Within r2SCAN+U, Ni$_{2}$PtNpO$_{8}$ (Cmmm, #65) is found to have a net magnetic moment μ of 0.4 μB/atom.